[HSE06] InRu2Sc (space group Fm-3m): calculated energy band gap = 0.00 eV
[MACE-MPA-0 (machine-learned potential)] BaNPt (space group P42/mmc), neutral Vac_N center, 24-site supercell, all Δμ = 0 relative to the elemental phases: energy of formation = 1.42 eV
[r2SCAN+rVV10] I8Pb3Rb2 (space group C2/m): E_f = -1.01 eV atom⁻¹
[r²SCAN] BaGa3Sr (space group Cmcm): rigidity modulus = 18.0 GPa, elastic modulus = 44.9 GPa, negative ratio of transverse to axial strain = 0.25, density = 4.84 g/cm3, incompressibility K = 28.3 GPa, universal anisotropy index A^U = 1.1
[r²SCAN] Ca2FePdH6 (space group P4/mmm): E_f = -0.47 eV atom⁻¹
[r²SCAN] CaSn2Y2 (space group P4/mbm): Vzz at the Y nucleus = 2.28 ×10²¹ V/m², Y-site field-gradient asymmetry parameter = 0.26, Vzz at the Ca nucleus = 0.45 ×10²¹ V/m², Ca-site field-gradient asymmetry parameter = 0.00, size of the Ca NMR quadrupolar coupling CQ = 0.449 MHz, highest nuclear quadrupole resonance frequency of calcium = 0.096 MHz
[r2SCAN+rVV10] SrPb2As2 (space group R-3m): first-neighbor distance r(Pb–As) = 2.86 angstrom, first-neighbor distance r(Sr–As) = 3.14 angstrom
[r2SCAN+rVV10] tetradymite-type Bi2SeTe2 (space group R-3m): conduction-band effective mass = 0.13 m_e
[r²SCAN] Au3InSb2 (space group Cmcm): E_f = -0.11 eV atom⁻¹
[r2SCAN+rVV10] Br2I4Rb2Tc (space group C2/m): electron effective mass at 5° from c* = 1.9 m_e, electron effective mass along a direction 5° from [100] = 3.1 m_e, effective electron mass in the b direction = 8.1 m_e
[HSE06 with spin–orbit coupling] Ba2SrWO6 (space group C2/m), electrons: S at carrier concentration 1e+18 cm⁻³ and T = 600 K = -654 uV/K, S at carrier concentration 1e+19 cm⁻³ and T = 600 K = -457 uV/K, S at carrier concentration 1e+20 cm⁻³ and T = 600 K = -269 uV/K, S at carrier concentration 1e+21 cm⁻³ and T = 600 K = -113 uV/K
[HSE06] In2Ga3As4Sb (space group R3m), +2% biaxial strain in the (0001) plane, other dimensions held: calculated energy band gap = 0.00 eV
[HSE06] apatite-type As3FO12Sr5: electronic contribution to the dielectric constant = 2.77, RI = 1.66, Δn = 0.004, reflectance R (hν < Eg) = 0.062, electronic contribution to the polarizability = 28.5 Å³ per formula unit
[r²SCAN] Co4Ni7PdH (space group P4/mmm): density = 9.34 g/cm3, energy relative to competing phases = 57 meV atom⁻¹, cohesive energy Ec = 4.43 eV atom⁻¹, density of states at the Fermi level = 0.79 per eV per atom
[AFQMC on cohesion (against r2SCAN+rVV10)] Al2MgS2Se2 (space group R-3m): cohesive energy correction ΔE_coh from AFQMC = -0.08 eV atom⁻¹
[HSE06] Al4TeS5 (space group P1): calculated energy band gap = 2.60 eV
[r²SCAN] antifluorite CMg2: V/N = 13.3 Å3/atom
[r²SCAN] CdH6IrRb (space group F-43m): E_f = -0.12 eV atom⁻¹
[r2SCAN+rVV10] LaAgTe2 (space group P2/m): E_hull = 68 meV atom⁻¹, cohesive energy Ec = 4.26 eV atom⁻¹, density = 6.24 g/cm3, DFT+SOC formation energy = -1.157 eV atom⁻¹
[r2SCAN+rVV10] orthorhombic BaCu2S2 (001) with an orthorhombic ScGe2 (010) overlayer: minimum interfacial distance = 2.36 angstrom, interface dipole = -1.37 eV
[r²SCAN] Ca2MgRh4Sb3 (space group P-4m2): colour parameter L* = 79, CIELAB a* = -4, b* coordinate in CIELAB colour space = 9, CIELAB chroma = 10
[r2SCAN with HSE06 band edges] Cu2As on an AlGaN2 (000-1) substrate (remark: this method failed its lab check): electron barrier height = 3.56 eV, hole barrier height = 0.62 eV
[GGA-PBEsol] Ag3NaS2Se2Zr (space group Cmm2): strong-absorption edge at α = 10 × 10⁴ cm⁻¹ = 2.689 eV, reflectance at 589 nm = 23.42 %, refractive index at a wavelength of 589 nm = 2.870, 589 nm extinction coefficient = 0.123, refractive index at a wavelength of 193 nm = 2.202, 193 nm extinction coefficient = 1.256
[r²SCAN] O2Se2SnSr2 (space group C2/m): Pugh ratio (K/G) = 1.99, speed of sound (longitudinal) = 4.22 km s⁻¹, transverse acoustic velocity = 2.31 km s⁻¹, Debye-averaged speed of sound = 2.58 km s⁻¹, Debye temperature θD = 276 K, minimum lattice thermal conductivity κ_min = 0.64 W/m-K